DFT results

When the (112̄0) Co₃Ni₂ surface [No. 166] (thickness t = 7.3 Å) is calculated with r2SCAN, the E_vac − EF is 4.37 eV. When Ca2AgBiS4 [Fmm2] is calculated with r²SCAN shifted to the HSE06 gap, the refractive index extrapolated to infinite wavelength is 2.92, the high-frequency dielectric constant ε∞ is 8.53, the refractive index at a wavelength of 589 nm is 3.39, the birefringence in the long-wavelength limit is 0.199, the optical birefringence at 589 nm is 0.334 and the direct absorption edge (α = 1 μm⁻¹) is 1.44 eV. We ran r²SCAN+rVV10 on C₁₁H₁₅N₃O₅ [No. 2] and found that its bulk modulus B0 is 16 GPa. When AgHgSI [Pmma] (+2.4% biaxial strain in the (001) plane) is calculated with HSE06, the electron effective mass m* is 0.26 m₀. When marcasite RuP₂ (calculated at 600 K) is calculated with r2SCAN, the frequency at which the normalised accumulated lattice thermal conductivity reaches 50% is 126 cm⁻¹ and the frequency at which the normalised accumulated lattice thermal conductivity reaches 90% is 278 cm⁻¹. When BaB2Te2S6 [P-1] is calculated with r²SCAN+rVV10, the Pugh's ductility index (B/G) is 2.76, the longitudinal wave velocity is 2.94 km s⁻¹, the transverse speed of sound is 1.45 km s⁻¹, the mean sound speed is 1.63 km s⁻¹, the Debye temperature TD is 163 K and the lower limit of lattice thermal conductivity is 0.36 W/mK. We ran r2SCAN on CaMgAu2 [R-3m] (remark: metallic, and in good metals electrons carry most of the heat) and found that its Pugh's ductility index (B/G) is 2.04, its longitudinal wave velocity is 3.03 km s⁻¹, its transverse speed of sound is 1.65 km s⁻¹, its mean sound speed is 1.84 km s⁻¹, its Debye temperature TD is 195 K and its lower limit of lattice thermal conductivity is 0.45 W/mK. We ran r2SCAN on Pd₂Au₇ [No. 162] and found that its density of states at the Fermi energy is 0.31 per eV per atom. When Ti9O2N4 [P-3c1] is calculated with r2SCAN, the average interband dielectric loss factor ε″ over the 800–2500 nm band is 33. When half-Heusler MgNiSb [F-43m] is calculated with r2SCAN, the plasma frequency is 5.9 eV, the rms Fermi velocity is 0.72 ×10⁶ m/s, the ω_log is 18 meV, the α²F(ω)/ω-weighted RMS phonon energy is 20 meV, the λ⟨ω²⟩ is 110 meV² and the median phonon energy weighted by α²F(ω)/ω is 19 meV. When Ho₃Ni₆Ga₂ [No. 229] is calculated with r2SCAN, the density of states at the Fermi energy is 0.61 per eV per atom. When RbCdI₂Cl [No. 11] is calculated with r²SCAN+rVV10, the E_hull is 48 meV atom⁻¹, the cohesive energy per atom is 2.60 eV per atom, the mass per unit volume is 4.27 g/cm³ and the formation energy E_f calculated with spin–orbit coupling (SOC) is -1.312 eV per atom.